Calculated properties

formula	symmetry	functional	convex hull distance ΔE_hull [meV/atom]	energy of cohesion [eV per atom]	N(EF) [per eV per atom]	γ_bare [mJ/(mol K²)]	crystallographic density Dx [g/cm^3]	spin-orbit-corrected formation energy per atom [eV per atom]
CrPd12Pt3	P4/mmm	r2SCAN	33	4.41	1.34	50.4	13.31	-0.057